DFT results

cubic lanthanum palladium oxide (LaPd3O4) (space group No. 223) by r²SCAN → unit cell volume 206.9 Å³, number of formula units Z 2
tetragonal ScNi2B2C (space group No. 139) by SevenNet-0 (machine-learned potential) → unit cell volume (12 atoms) 121.5 Å³, volume per atom 10.13 Å³
orthorhombic barium aluminum sulfide (BaAl2S4) (space group No. 40) by r2SCAN+rVV10 → unit cell volume 704.8 Å³, number of formula units Z 4
orthorhombic potassium yttrium copper oxide (KYCu2O4) (space group No. 38) by SevenNet-0 (machine-learned potential) → unit cell volume (Z = 2) 221.0 Å³
B1 GaSb by RPBE → unit cell volume (Z = 4) 205.8 Å³
tetragonal barium oxide (Ba2O) (space group No. 129) by PBEsol → unit cell volume (Z = 2) 236.5 Å³
Mg5Au (space group R32) by LAK → unit cell volume (hexagonal axes) 361.4 Å³, number of formula units Z 3, volume per atom 20.08 Å³
rhombohedral sodium lead tin chloride (Na2PbSnCl6) (space group No. 146) by PET-MAD-S 1.6 (machine-learned potential) → unit cell volume (hexagonal axes) 860.6 Å³, number of atoms in the cell 30
Pb2SnHf3O9 (space group P-3m1) by r²SCAN (remark: doubtful) → unit cell volume 211.7 Å³, number of formula units Z 1
trigonal Ti2CuAl3 intermetallic (space group No. 156) by PBEsol → unit cell volume 93.10 Å³, number of atoms in the cell 6
ScMnGe (space group P4/nmm) by r²SCAN → unit cell volume 104.7 Å³, number of formula units Z 2
tetragonal ScCrPd4Ga2 intermetallic (space group No. 123) by r²SCAN → unit cell volume (8 atoms) 121.1 Å³